Ge1 Ho1 Ru1 (space group Pnma); DFT-r2SCAN; formation energy: -0.8 eV per atom